compound  space group  system  theory  remark  result
beta-Mg2V2O7  -  N(O) center, site 2i at 0.29 0.58 0.04  r2SCAN with HSE06 band edges  further charges may be stable  (+3/+1) thermodynamic transition level above the valence band edge 1.39 eV; (+3/+1) thermodynamic transition level below the conduction band edge 2.93 eV; (+1/-1) thermodynamic transition level above the valence band edge 2.14 eV; (+1/-1) thermodynamic transition level below the conduction band edge 2.18 eV
monoclinic MoOF  C2/m  -  r2SCAN+U+rVV10  -  m*_DOS,h 6.3 m_0; valence band effective density of states Nv at 300 K 4e+20 cm^-3; energy offset ΔE to the next same-spin valence band 0.48 eV
Cd2Zn2S3Se  Cmm2  -  GGA-PBEsol  -  lowest optical phonon frequency at Γ (imaginary shown as negative) 51.36 cm⁻¹
monoclinic Ba4RhCu  P2/m  -  r2SCAN+rVV10  -  V/N 43.4 A^3/atom
tetragonal Nb5Mo4Pt  P4/mmm  -  r2SCAN meta-GGA  -  plasma frequency 4.59 eV; square root of the mean-square Fermi velocity 4.24 ×10⁵ m/s; product of electrical resistivity ρ and carrier mean free path λ 11.8 ×10⁻¹⁶ Ω m²; ωp,min 4.41 eV; maximum plasma frequency 4.68 eV; ρ × λ (best axis) 10.7 ×10⁻¹⁶ Ω m²
beta-Si3N4  P63/m  O on N's site next to Si on N's site  HSE06 hybrid DFT  some electrons of O_N–Si_N(-4) may be the host's own; O_N–Si_N(-4) may not be converged  (-2/-4) thermodynamic transition level above the valence band edge 5.31 eV; (-2/-4) thermodynamic transition level below the conduction band edge 0.47 eV
orthorhombic Ba2IrO3  Immm  -  r2SCAN meta-GGA  -  near-Fermi-level density of states (DOS, window half-width ≈ 0.2 eV) 0.269 states/eV per atom
HfCu8Au3  R3m  -  r2SCAN meta-GGA  -  L* value 81; color coordinate a* 1; yellowness (b*) -1; CIELAB chroma C* 2
rhombohedral Sr6P3N  R-3  at 300 K  r2SCAN+rVV10  -  cubic-to-harmonic force ratio in percent at classical thermal displacements 18; percent of heat-carrying phonon scattering due to four-phonon processes 6; percentage contribution of tunneling to thermal conductivity 10
Ni3Sn4(001) grown on SrTiO3(100)  -  -  r2SCAN+rVV10  -  shortest film–substrate distance 1.96 Å; interface dipole Δ 0.374 eV
CsNa(NO3)2  C2/c  -  r2SCAN with spin–orbit coupling  -  spin-orbit-induced spin splitting in the valence band 0.00 meV; valence-band linear Rashba/Dresselhaus spin-splitting coefficient 0.00 eV Å; spin-splitting energy ΔE (CB) 0.00 meV; linear spin-splitting coefficient of the conduction band 0.00 eV Å
tetragonal SrCa2PN  P4/mmm  hole-type charge carriers  r2SCAN with spin–orbit coupling  The undoped crystal's own electrons and holes change the coefficient by 10 μV/K or more up to 10¹⁸ per cm³ at 900 K, and the second set's often at heavier doping and lower temperature too. Those values hang on the gap, and on giving electrons and holes the same relaxation time. r2SCAN usually makes a gap too narrow. HSE06 gives these bands a gap of 1.17 eV  S (900 K, doping 1e+18 cm⁻³) 359 μV K⁻¹; S (900 K, doping 1e+19 cm⁻³) 375 μV K⁻¹; S (900 K, doping 1e+20 cm⁻³) 210 μV K⁻¹; S (900 K, doping 1e+21 cm⁻³) 101 μV K⁻¹